Computed values

Formula, Symmetry, Method, Result
AuIn2, "I4/mcm, No. 140", WC, unit cell volume (12 atoms) 265.7 Å³; volume per atom 22.14 Å³
Li2AlGaI8, "C2, No. 5", PBEsol, volume of the unit cell 935.8 Å³; number of atoms in the cell 24
NaLaZr2O6, "Imm2, No. 44", SevenNet-0 (machine-learned potential), unit cell volume 278.7 Å³; number of atoms in the cell 20; volume per atom 13.94 Å³
chalcopyrite CuInSe2, I-42d, PET-OMat-S+D3(BJ) (machine-learned potential), unit cell volume (16 atoms) 389.4 Å³
Si2S, P63/mmc, r2SCAN+D4, cell volume (6 atoms) 130.9 Å³
K8HC13O(OH)7, "P-1, No. 2", r2SCAN+rVV10, unit-cell volume (74 atoms) 919.1 Å³
InAl3P2As2, "R3m, No. 160", MACE-MPA-0+D3(BJ) (machine-learned potential), cell volume (hexagonal axes) 543.5 Å³; number of formula units Z 3; volume per atom 22.65 Å³
GaCrV3MoO9, "P321, No. 150", HSE06, unit cell volume (Z = 2) 304.5 Å³; volume per atom 10.15 Å³
V2ZnSi3, C2, r2SCAN, volume of the conventional unit cell 1846 Å³; number of formula units Z 24; volume per atom 12.82 Å³
CdRh2Se4, "C2/m, No. 12", PBEsol, conventional cell volume (14 atoms) 293.2 Å³
TaMoN2, "Pmma, No. 51", HSEsol+SOC, unit cell volume (8 atoms) 79.84 Å³
CsNa5O3, "Cmc21, No. 36", r2SCAN, conventional cell volume 576.0 Å³; number of formula units Z 4